HfRu2Zn (P4/mmm) was studied in DFT (r2SCAN), where its total spin moment equals 0.6 μB per formula unit.
Within DFT-PBEsol, Al4ZnMnTe8 (C2) (remark: another spin order may be lower) is found to have a total spin moment of 5.00 μB per formula unit.
VTe2 (R3m) was studied in r²SCAN+D3(BJ) (remark: other calculations of this phase find no net moment), where its total spin moment equals 1.01 μB per formula unit.
Within HISS, AlErSi2 (P-3m1) (remark: another spin order may be lower) is found to have a total spin moment of 3.01 μB per formula unit.